{"formula": "PbLuCuSe3", "sg": "Cmcm", "xc": "r2SCAN", "hole effective mass in the heaviest direction [m0]": 2.006, "VB1–VB2 splitting at the VBM [eV]": 0.17}
{"formula": "Ge2SbSeBr2", "sg": "P-3m1", "xc": "a calculation of effective masses (r²SCAN on HSE06+D3's structure, without spin-orbit coupling)", "remark": "or more", "hole effective mass in the heaviest direction [m0]": 50}
{"formula": "Sr4Ga5Al3O16", "sg": "P1", "xc": "r2SCAN", "hole effective mass in the heaviest direction [m0]": 39.97, "VB1–VB2 splitting at the VBM [eV]": 0.12, "minimum energy separation to the next conduction band for states near the CBM [eV]": 2.03, "closest approach in energy of the top valence band to the next lower band around the VBM [eV]": 0.01, "splitting between the spin-up and spin-down conduction band minima [eV]": 0.00, "energy separation between the VBM and the opposite-spin valence band edge [eV]": 0.00}
{"formula": "FeAuSe2", "sg": "I-42d", "xc": "r²SCAN+rVV10", "hole effective mass in the heaviest direction [m0]": 0.87, "VB1–VB2 splitting at the VBM [eV]": 0.12, "minimum energy separation to the next conduction band for states near the CBM [eV]": 0.11, "closest approach in energy of the top valence band to the next lower band around the VBM [eV]": 0.03}